Calculated properties

Task: estimate the DFT-r2SCAN result for LaSeO$_3$F (P2$_1$/c, No. 14).
Answer: electrons per atom (filled shells, La 5d) 1.0, band centre from the valence band top (filled shells, La 5d) -3.56 eV, electrons per atom (filled shells, La 4f) 0.2, band centre from the valence band top (filled shells, La 4f) -2.63 eV, electrons per atom (filled shells, Se 4p) 2.1 and band centre from the valence band top (filled shells, Se 4p) -4.74 eV

Q: What does DFT-r2SCAN give for Sn$_5$Ag$_6$Ca$_3$ (Immm, No. 71)?
A: The shear modulus is 27.1 GPa, the Young's modulus is 71.2 GPa, the Poisson ratio is 0.31, the density is 6.97 g/cm³, the hydrostatic bulk modulus is 63.5 GPa and the universal anisotropy index is 0.14.

Task: estimate the r2SCAN+U result for FeSO$_4$F(001) (C2/c, No. 15) (terminated by a half layer of Fe over O, from the bulk band edges).
Answer: surface ionization energy 9.58 eV

Q: What does r2SCAN+U give for Cu3TaNbO8 (P1)?
A: The net magnetic moment is 0.00 μB/atom.

Task: estimate the DFT-r2SCAN result for AgCsF$_2$ (Cmcm, No. 63).
Answer: energy above hull 45 meV/atom, cohesive energy 3.33 eV/atom and density 5.76 g/cm³

Q: What does r2SCAN+rVV10 give for CdCeFrTe$_3$ (Cmcm, No. 63)?
A: The volume is 39.7 Å³/atom.

Task: estimate the DFT-r2SCAN result for Ag$_3$SbS$_4$ (Pmn2$_1$, No. 31).
Answer: isochoric specific heat at 298 K 0.325 J/(g K)

Q: What does r2SCAN+U give for NiPdO3 (C2/c)?
A: The mean spins with what they induce (Ni) is 2 μB.

Task: estimate the r2SCAN+rVV10 result for amorphous Ge21Te51Se28 (remark: a learned potential made the glass; this method failed its lab check; its conductivities tend to be low).
Answer: Allen-Feldman thermal conductivity at 300 K 0.124 W/(m K) and thermal diffusivity at 300 K 0.106 mm²/s

Q: What does DFT-r2SCAN give for Al$_5$PtIrLa (Imm2, No. 44)?
A: The field gradient Vzz (La) is 17.5 ×10²¹ V/m², the field gradient's asymmetry (La) is 0.26, the quadrupole coupling size (La) is 86.9 MHz and the highest NQR line (La) is 18.5 MHz.

Task: estimate the r2SCAN+U result for Bi$_5$La$_3$O$_{12}$ (P$\bar{1}$, No. 2).
Answer: formation energy -2.28 eV/atom

Q: What does DFT-r2SCAN give for Rh$_3$Pr$_2$Ge (R$\bar{3}$m, No. 166)?
A: The interband ε2 (0.5 eV) is 34, the interband ε2 (0.75 eV) is 47, the interband ε2 (1 eV) is 34, the interband ε2 (1.25 eV) is 35, the interband ε2 (1.5 eV) is 32 and the interband ε2 (2 eV) is 24.

Q: What does DFT-HSE06 give for GaZnAgTe$_3$ (C222$_1$, No. 20)?
A: The volume is 30.2 Å³/atom.

Q: What does r2SCAN+rVV10 give for Pm-3m TbZn(110) on I-42d ZnSnAs2(110) (remark: this method failed a lab check: work of separation)?
A: The work of separation is 2.16 J/m².

Q: What does DFT-r2SCAN give for Ga$_3$Au$_4$AgCa$_2$ (P$\bar{4}$m2, No. 115)?
A: The states at the Fermi level per eV per atom of its element (Ca 3d) is 0.35, the states at the Fermi level per eV per atom of its element (Ag 4d) is 0.054, the states at the Fermi level per eV per atom of its element (Au 5d) is 0.10, the states at the Fermi level per eV per atom of its element (Ga 4s) is 0.070 and the states at the Fermi level per eV per atom of its element (Ga 4p) is 0.62.

Task: estimate the r2SCAN+rVV10 result for RuAg$_2$TlCl$_6$ (R$\bar{3}$, No. 148).
Answer: quadrupole coupling size (Ru) 197 MHz, highest NQR line (Ru) 58.9 MHz, field gradient Vzz (Cl) 12.3 ×10²¹ V/m², field gradient's asymmetry (Cl) 0.12, quadrupole coupling size (Cl) 24.3 MHz and highest NQR line (Cl) 12.2 MHz

Task: estimate the r2SCAN+rVV10 result for BeFrCl$_3$ (C2/m, No. 12).
Answer: mean electron effective mass 0.39 m_e

Q: What does r2SCAN+U give for MnIrAsO6 (P-31c)?
A: The field gradient Vzz (Mn) is -0.26 ×10²¹ V/m², the field gradient's asymmetry (Mn) is 0.00, the quadrupole coupling size (Mn) is 2.08 MHz, the highest NQR line (Mn) is 0.625 MHz, the field gradient Vzz (As) is 2.60 ×10²¹ V/m² and the field gradient's asymmetry (As) is 0.00.

Q: What does r2SCAN+U give for Cs$_2$U$_3$H$_4$P$_6$O$_{20}$ (C2/m, No. 12)?
A: The sizes of spin moments (with spin-orbit coupling, U) is 1.60 μB and the net spin moment (with spin-orbit coupling) is 5.68 μB per formula unit.

Task: estimate the r2SCAN+rVV10 result for MoHg$_3$O$_4$ (C2/c, No. 15).
Answer: formation energy -1.17 eV/atom

Q: What does DFT-r2SCAN give for CuSe$_2$O$_4$As$_2$F$_{12}$ (C2, No. 5)?
A: The energy above hull is 14 meV/atom, the cohesive energy is 3.48 eV/atom and the density is 3.65 g/cm³.

Task: estimate the DFT-r2SCAN result for TbFeAl4 (#63) (non-spin-polarized).
Answer: formation energy -0.31 eV/atom

Task: estimate the DFT-PBEsol result for Ga4SnSb2S (I-42m).
Answer: elastic constant C44 36.31 GPa, Poisson's ratio (Hill average) 0.262, longitudinal speed of sound in a polycrystal 4.115 km/s, transverse speed of sound in a polycrystal 2.337 km/s and elastic Debye temperature 259.1 K

Q: What does DFT-r2SCAN give for Pt$_4$MnBa$_2$Sb$_3$ (P$\bar{4}$m2, No. 115)?
A: The formation energy is -0.87 eV/atom.

Q: What does r2SCAN+U give for CoZnMg$_6$O$_8$ (P4/mmm, No. 123) (at T = 600 K)?
A: The cubic forces at classical thermal displacements percent of harmonic is 20 and the four phonon percent of heat carrying phonons scattering is 14.

Task: estimate the DD-RSH-CAM result for Te incorporated on the Sb sublattice (TeSb) in Ga$_2$Ca$_5$Sb$_6$ (Pbam, No. 55) (Wyckoff position 4h (0.16, 0.09, 0.5)).
Answer: transition level above valence band (+1/0) 0.33 eV and transition level below conduction band (+1/0) 0.01 eV

Q: What does r2SCAN+SOC give for Cs3CeAc3S8 (R-3m)?
A: The valence spin splitting is 0.00 meV, the valence spin splitting coefficient α is 0.00 eV Å, the conduction spin splitting is 0.00 meV and the conduction spin splitting coefficient α is 0.00 eV Å.

Q: What does HSEsol give for MoTaS$_4$ (Pmma, No. 51)?
A: The calculated band gap is 0.00 eV.

Task: estimate the r2SCAN+rVV10 and r2SCAN result for ScAsS$_3$ (Pnma, No. 62).
Answer: electron Frohlich coupling 1.59, electron polaron binding 48 meV, electron polaron mass 0.90 m_e, hole Frohlich coupling 1.59, hole polaron binding 50 meV and hole polaron mass 1.4 m_e

Task: estimate the DFT-r2SCAN result for Rh$_2$PbLi$_2$O$_6$ (C2/m, No. 12).
Answer: field gradient Vzz (Li) -0.153 ×10²¹ V/m², field gradient's asymmetry (Li) 0.95, quadrupole coupling size (Li) 0.148 MHz, highest NQR line (Li) 0.084 MHz, field gradient Vzz (Pb) 27.7 ×10²¹ V/m² and field gradient's asymmetry (Pb) 0.79

Task: estimate the r2SCAN+rVV10 with HSE06 band edges result for C incorporated on the P sublattice (CP) in orthorhombic SiP (Cmc2$_1$, No. 36) (Wyckoff position 4a (0, 0.11, 0.35)).
Answer: zero phonon line (electron capture at charge 0) 0.97 eV, relaxation energy (electron capture at charge 0) 0.13 eV, mean phonon energy (electron capture at charge 0) 51 meV, lower bound on the Huang Rhys factor (electron capture at charge 0) 2.6, classical barrier to nonradiative capture (electron capture at charge 0) 1.31 eV and emission peak if radiative (electron capture at charge 0) 0.83 eV

Q: What does DFT-r2SCAN give for SnY$_4$SeS$_2$ (P2/m, No. 10)?
A: The colour CIELAB (L*) is 65, the colour CIELAB (a*) is 1, the colour CIELAB (b*) is -1 and the colour CIELAB (C*) is 1.